First-principles data

Crystal	Space group	Method	Result
trigonal AcGeMoO6	#149	r2SCAN+U	principal EFG component V_zz at the Mo site -16.0 ×10²¹ V/m²; electric field gradient asymmetry η at the molybdenum nucleus 0.04; magnitude of e²qQ/h at the Mo site 8.49 MHz; highest-frequency Mo NQR line 2.55 MHz; principal EFG component V_zz at the O site 3.72 ×10²¹ V/m²; electric field gradient asymmetry η at the oxygen nucleus 0.87
monoclinic La4RhInGe4	#12	DFT (r2SCAN)	principal EFG component V_zz at the Rh site 3.74 ×10²¹ V/m²; electric field gradient asymmetry η at the rhodium nucleus 0.78